Within r2SCAN+U, Cr3BO6 [Pnma, orthorhombic] is found to have a unit cell volume of 368.0 Å³ and a number of formula units Z of 4.
RuTiO4 [P21/c, monoclinic] was studied in GGA-PBE, where its unit cell volume equals 117.7 Å³ and its number of formula units Z equals 2.
Within MACE-MPA-0 (machine-learned potential), Cd7S5Se2 [R3m, rhombohedral] is found to have a unit cell volume (hexagonal axes, 42 atoms) of 1150 Å³ and a volume per atom of 27.38 Å³.
Within GGA-PBEsol, SrAl2TiO6 [P4/mmm] is found to have a unit cell volume (Z = 1) of 97.78 Å³.